Computed values

r²SCAN with HSE06 band edges predicts that a Cu-on-Zn antisite defect (Cu(Zn)) in stannite Cu₂ZnSiS₄ (I4̄2m) has a unpaired electrons (charge 0) of 1 and a unpaired electrons (charge -1) of 0.00.
r²SCAN with HSE06 band edges gives an Al-on-Mg antisite defect (Al(Mg)) in CaTi2O4-type MgAl₂O₄ a unpaired electrons (charge +1) of 0.00, a unpaired electrons (charge 0) of 1 and a unpaired electrons (charge -1) of 0.00.